DFT results

crystal, space group, method, result
double perovskite Ca₂FeOsO₆, -, PBE+U, unit cell volume 233.8 Å³; number of formula units Z 2
RbKMgO2, I4mm, r2SCAN, unit cell volume (10 atoms) 223.8 Å³
rhombohedral Sr₂AuP, "R3m, no. 160", r2SCAN+rVV10, "unit cell volume (hexagonal axes, 12 atoms) 374.2 Å³; volume per atom 31.18 Å³"
trigonal CoAuCuBi₃, "P3̄m1, no. 164", r2SCAN, unit cell volume (12 atoms) 261.8 Å³
tetragonal Sn₃Ge₂C, "I4̄m2, no. 119", HSE12s, unit cell volume (Z = 2) 285.5 Å³
monoclinic CoPdPt₆Ge₄, "Pm, no. 6", PBEsol, unit cell volume (Z = 1) 176.7 Å³; volume per atom 14.73 Å³
Ir5Ge2Si3, P4/mmm, SevenNet-0 (machine-learned potential), unit cell volume 146.9 Å³; number of formula units Z 1; volume per atom 14.69 Å³
FeSi-type rhenium monosilicide, -, PBEsol, unit cell volume (8 atoms) 107.7 Å³